DFT results

LaCuN<sub>3</sub> in R-3m, No. 166 was studied in MACE-MPA-0 (machine-learned potential), where its conventional cell volume (hexagonal axes, 15 atoms) equals 187.6 Å³ and its volume per atom equals 12.51 Å³.
LiAlSi<sub>2</sub>O<sub>6</sub> in C2/c, No. 15 was studied in rev-vdW-DF2, where its conventional cell volume (Z = 4) equals 396.0 Å³ and its volume per atom equals 9.900 Å³.
Hf<sub>3</sub>S<sub>2</sub>Se<sub>2</sub>Te<sub>2</sub> in P3m1, No. 156 was studied in r2SCAN+rVV10+SOC, where its conventional cell volume equals 234.2 Å³ and its number of formula units Z equals 1.
Within DFT (PBEsol), YAl in Cmcm, No. 63 is found to have a conventional cell volume (8 atoms) of 190.7 Å³.
Within PET-OMAD-S (machine-learned potential), CsKMgPb in P2<sub>1</sub>/m, No. 11 is found to have a conventional cell volume (Z = 2) of 342.8 Å³.
AuCu2Zn in Pmmm was studied in DFT (PBEsol), where its conventional cell volume (4 atoms) equals 53.26 Å³.
Within DFT (PBEsol), Al<sub>2</sub>PAs in P3m1, No. 156 is found to have a conventional cell volume (4 atoms) of 86.49 Å³ and a volume per atom of 21.62 Å³.
Within hybrid DFT (HSE06), Ca4Zn2N2BiSb in Pm is found to have a conventional cell volume of 224.0 Å³, a number of formula units Z of 1 and a volume per atom of 22.40 Å³.
Within PET-MAD-S 1.6 (machine-learned potential), TaNb<sub>5</sub>P<sub>6</sub> in Imm2, No. 44 is found to have a conventional cell volume of 382.6 Å³ and a number of atoms in the cell of 24.
Hf<sub>2</sub>OSe in P6<sub>3</sub>/mmc, No. 194 was studied in DFT (r2SCAN), where its conventional cell volume equals 122.0 Å³ and its number of atoms in the cell equals 8.
Hf<sub>2</sub>AuAl in I4/mmm, No. 139 was studied in HSE12, where its conventional cell volume (8 atoms) equals 149.1 Å³ and its volume per atom equals 18.64 Å³.
Within Stillinger-Weber (force field), Cd<sub>4</sub>S<sub>2</sub>SeTe in P-4m2, No. 115 is found to have a conventional cell volume of 221.0 Å³, a number of formula units Z of 1 and a volume per atom of 27.63 Å³.
Within LDA+U, MgCdS2 in I-42d is found to have a conventional cell volume of 365.0 Å³ and a number of atoms in the cell of 16.
CuF in P63mc was studied in PBE+D3(BJ), where its conventional cell volume (Z = 2) equals 45.97 Å³.
Within DFT (r2SCAN), Tb<sub>4</sub>HgS<sub>2</sub> in Cmcm, No. 63 is found to have a conventional cell volume of 697.2 Å³, a number of atoms in the cell of 28 and a volume per atom of 24.90 Å³.
Sb<sub>2</sub>(NH<sub>3</sub>)NH<sub>2</sub>Cl<sub>11</sub> in P1, No. 1 was studied in r2SCAN+D3, where its conventional cell volume equals 425.8 Å³ and its number of atoms in the cell equals 20.
CrAl<sub>3</sub> in I4/mmm, No. 139 was studied in DFT (r2SCAN), where its conventional cell volume (Z = 2) equals 117.6 Å³ and its volume per atom equals 14.70 Å³.
Ca<sub>3</sub>MgGe<sub>6</sub> in Pm, No. 6 was studied in DFT (PBEsol), where its conventional cell volume (10 atoms) equals 261.2 Å³ and its volume per atom equals 26.12 Å³.
hcp Ru was studied in GFN1-xTB (tight binding), where its conventional cell volume (2 atoms) equals 28.10 Å³ and its volume per atom equals 14.05 Å³.
Within BLYP, SrNbS<sub>3</sub> in Pm-3m, No. 221 is found to have a conventional cell volume (Z = 1) of 119.7 Å³ and a volume per atom of 23.93 Å³.
NiPtCo<sub>2</sub>O<sub>4</sub> in P2/m, No. 10 was studied in DFT (PBE), where its conventional cell volume equals 80.95 Å³ and its number of formula units Z equals 1.
Within DFT (r2SCAN), BaIrBe<sub>2</sub> in P6/mmm, No. 191 is found to have a conventional cell volume of 82.60 Å³ and a number of formula units Z of 1.
TiAuZnGa in Pmmm, No. 47 was studied in MS-B86bl, where its conventional cell volume (Z = 1) equals 62.54 Å³ and its volume per atom equals 15.63 Å³.
In3Al2P2Sb3 in R3m was studied in SOGGA11, where its conventional cell volume (hexagonal axes) equals 863.8 Å³, its number of formula units Z equals 3 and its volume per atom equals 28.79 Å³.